Simulation summary

## chalcopyrite LiInSe2 (I-42d)
HSE06+D3 results
conventional cell volume: 395.5 Å³
number of formula units Z: 4
volume per atom: 24.72 Å³

## KMgP (P213)
HSEsol results
unit cell volume (12 atoms): 324.4 Å³

## InGaSbAs (P4/nmm, tetragonal)
HSE06 results
volume of the unit cell (8 atoms): 186.0 Å³

## AlBN2 (P-4m2)
r²SCAN+D3(BJ) results
volume of the conventional unit cell: 32.06 Å³
number of formula units Z: 1
volume per atom: 8.016 Å³

## LaPt2Cd2 (I4/mmm, tetragonal)
r2SCAN results
unit cell volume: 219.7 Å³
number of formula units Z: 2
volume per atom: 21.97 Å³

## Ba2BiF (P21/c, monoclinic)
r2SCAN results
conventional cell volume (16 atoms): 573.8 Å³

## Pb2ScVO6 (Amm2, orthorhombic)
RPBE results
cell volume V (Z = 2): 296.9 Å³

## Cr5Al (Cmmm)
r2SCAN results
unit cell volume (Z = 2): 159.6 Å³

## TiMnSi (P-62m, hexagonal)
r2SCAN results
unit cell volume (Z = 3): 128.4 Å³

## Y2ZrZn (P4mm, tetragonal)
r2SCAN results
unit-cell volume (4 atoms): 102.2 Å³

## Rb2AgTbCl6 (Fm-3m)
r²SCAN+rVV10 results
volume of the conventional unit cell: 1182 Å³
number of formula units Z: 4
volume per atom: 29.56 Å³

## Y2GeSb (Cmcm, orthorhombic)
PBEsol results
conventional cell volume (Z = 4): 405.8 Å³

## Sc5Rh2Al4 (Pbam, orthorhombic)
r2SCAN results
unit cell volume: 408.3 Å³
number of formula units Z: 2
volume per atom: 18.56 Å³

## C40 CrSi2 (P6222)
HSE06 results
volume of the conventional unit cell (Z = 3): 102.9 Å³

## rock salt potassium chloride
r²SCAN+rVV10 results
cell volume: 242.3 Å³
number of atoms in the cell: 8

## ZnHg3S4 (P-43m)
PBE results
unit-cell volume: 200.9 Å³
number of formula units Z: 1